{"compound": "SnSi₂O₆", "space_group": "#5", "method": "DFT (PBE)", "conventional cell volume [Å³]": 267.9, "number of formula units Z": 2}
{"compound": "Ta-Cr-Al compound TaCr₄Al₃", "space_group": "#123", "method": "rVV10", "cell volume [Å³]": 114.8, "number of formula units Z": 1}
{"compound": "fcc platinum", "method": "DFT (PBEsol)", "volume of the unit cell (4 atoms) [Å³]": 60.08}
{"compound": "gallium antimonide (GaSb)", "space_group": "#63", "method": "DFT (PBEsol)", "cell volume V (Z = 12) [Å³]": 543.4}
{"compound": "Cs3CdMn2Cl9", "space_group": "P-3m1", "method": "r2SCAN+U+rVV10", "cell volume V (15 atoms) [Å³]": 405.5}
{"compound": "calcium copper oxide (CaCuO₂)", "space_group": "#65", "method": "DFT (PBEsol)", "cell volume V [Å³]": 91.80, "number of atoms in the cell": 8, "volume per atom [Å³]": 11.47}
{"compound": "Ba2CdThTe5", "space_group": "Cmc21", "method": "r2SCAN+rVV10", "cell volume V [Å³]": 1325, "number of formula units Z": 4}
{"compound": "K₃Ta₂AsS₁₁", "space_group": "#9", "method": "DFT (PBEsol)", "cell volume V (68 atoms) [Å³]": 1650}
{"compound": "rubidium aluminum carbide (RbAl₃C₅)", "space_group": "#38", "method": "DFT (PBE)", "unit cell volume (Z = 2) [Å³]": 395.1, "volume per atom [Å³]": 21.95}
{"compound": "indium aluminum nitride (InAlN₂)", "space_group": "#26", "method": "DFT-LDA", "cell volume V [Å³]": 99.85, "number of atoms in the cell": 8}
{"compound": "AlIn₂Ga₉Se₃S₉", "space_group": "#157", "method": "MACE-MPA-0+D3(BJ) (machine-learned potential)", "conventional cell volume (24 atoms) [Å³]": 568.2, "volume per atom [Å³]": 23.68}
{"compound": "NaBa2AgBr6", "space_group": "R3", "method": "DFT (PBEsol)", "unit cell volume (hexagonal axes, Z = 3) [Å³]": 1004}